Within PBE, Ba2Br3Fe4P3 (Amm2) (remark: another spin order may be lower) is found to have a magnetic moment of 10.56 μB per formula unit. Ni2BiS (Pmma) was studied in r²SCAN, where its magnetic moment equals 0.00 μB per formula unit. FeV4Zn (P4/mmm) was studied in r2SCAN-L, where its magnetic moment equals 0.05 μB per formula unit. Within r2SCAN+U, F6Na2U (P-3) is found to have a magnetic moment of 0.00 μB per formula unit. InLiMg3Te4 (P3m1) was studied in r2SCAN+rVV10, where its magnetic moment equals 0.00 μB per formula unit. BiPdY (P4/nmm) was studied in r2SCAN+rVV10, where its magnetic moment equals 0.00 μB per formula unit. Ge2Mn3NiO8 (Imma) was studied in r²SCAN (remark: another spin order may be lower), where its magnetic moment equals 3.00 μB per formula unit. Within PBEsol, Ge2Ir3SiV3 (P-62m) (remark: another spin order may be lower) is found to have a magnetic moment of 4.15 μB per formula unit. Within r²SCAN, AlC4Zr6 (Cmcm) (remark: the magnetic order is undecided) is found to have a magnetic moment of 0.30 μB per formula unit. Within r²SCAN, As16O41 (P1) is found to have a magnetic moment of 0.00 μB per formula unit. Co2Hf3Si3 (Cmcm) was studied in PBE, where its magnetic moment equals 0.41 μB per formula unit. Pm2TeTl (Cmcm) was studied in r2SCAN+rVV10 (remark: 4f moments left out), where its magnetic moment equals 0.00 μB per formula unit. NbO4Se (Pnma) was studied in r2SCAN+rVV10, where its magnetic moment equals 0.00 μB per formula unit. Within r2SCAN+U+rVV10, Fr2I6MoNa (Fm-3m) is found to have a magnetic moment of 0.00 μB per formula unit. Within r²SCAN, CrGaMn4V2 (I4/mmm) is found to have a magnetic moment of 5.00 μB per formula unit. Within r2SCAN+U, Ca2CoO6Te (P21/c) is found to have a magnetic moment of 0.00 μB per formula unit.